Computed values

crystal & space group & case & method & remark & result \\
\hline
Na$_{5}$Sm$_{4}$Si$_{4}$O$_{16}$F & I$\bar{4}$, #82 & - & r²SCAN & - & Fröhlich coupling constant α for electrons 2.96; electron-polaron binding energy E$_{b}$ 167 meV; electron polaron effective mass 0.96 m_0; Fröhlich electron-phonon coupling parameter for holes 12.0; mean longitudinal optical phonon energy 54 meV \\
Cd (0001)/CaO (110) & - & - & r²SCAN+rVV10 with HSE06 band edges & - & electron injection barrier 1.95 eV \\
CsAlTe2 & C2/c & - & HSE06 & - & calculated E$_{g}$ (direct) 3.08 eV; calculated electronic band gap E$_{g}$ with SOC included 2.76 eV; calculated minimum direct band gap with spin-orbit coupling 3.01 eV \\
Sr2PuCl8 & C2/m & - & r²SCAN+rVV10 shifted to the HSE06 gap & - & calculated onset–gap separation (E$_{onset}$ − E$_{gap}$) 0.47 eV; energy at which direct absorption first reaches 10 per micrometre 4.67 eV; direct absorption coefficient at 589 nm 0.00 per μm; ideal solar cell efficiency for a 0.5 μm thick absorber with direct absorption only 7.1 % \\
Ag$_{3}$(SeO$_{4}$)F & P$\bar{4}$3m, #215 & - & r²SCAN & - & main Raman peak position 791 1/cm; % of total integrated Raman intensity in the dominant peak 65; differential Raman cross section per unit volume of the strongest line 2500 ×10⁻⁹ per cm per sr; differential Raman cross section per unit volume summed over all lines 3900 ×10⁻⁹ per cm per sr; ⟨ε$_{∞}$⟩ 3.99 \\
TiZnAl & Imma, #74 & - & r²SCAN & - & shear modulus G 90.2 GPa; Young's modulus (Y) 216 GPa; negative ratio of transverse to axial strain 0.20; density 5.10 g/cm^3; B 119 GPa; universal anisotropy index A^U 0.04 \\
Ti$_{6}$Al$_{2}$O & Fm$\bar{3}$m, #225 & - & SevenNet-0 (machine-learned potential) & - & heat of formation -0.8 eV atom⁻¹ \\
Mo2 S1 Se1 Te2 & Pm, #6 & at the lattice parameters of Ti2SSeTe2 & r²SCAN+rVV10 & without LO-TO splitting & highest-frequency Γ mode without LO–TO splitting 378 1/cm \\
Ti5Ga2Al & I4/mmm & - & r²SCAN & - & electric field gradient (EFG) V$_{zz}$ at gallium nuclei -7.73 ×10²¹ V/m²; EFG asymmetry parameter η at the Ga site 0.00; magnitude of e²qQ/h at the Ga site 32.0 MHz; highest-frequency Ga NQR line 16.0 MHz; electric field gradient (EFG) V$_{zz}$ at aluminum nuclei 0.04 ×10²¹ V/m² \\
Rb$_{2}$Si$_{4}$O$_{9}$ & P6$_{3}$/m, #176 & at T = 300 K & r²SCAN & - & median free path ℓ of the phonons that carry heat 16 nm; median heat-carrier speed 3.1 km/s; median τ$_{ph}$ (heat carriers) 8.0 ps \\
Sr2Pt3InGe4 & P-4m2 & - & r²SCAN & - & optical dielectric constant (real part, 633 nm) -2.0; dielectric loss factor ε″ at 633 nm wavelength 12 \\
Ba$_{2}$ZnAs$_{2}$ (110)/CuPN$_{2}$ (110) junction & - & - & r²SCAN+rVV10 with HSE06 band edges & - & VBM of the film relative to the substrate 1.01 eV; CBM of the film relative to the substrate -1.16 eV \\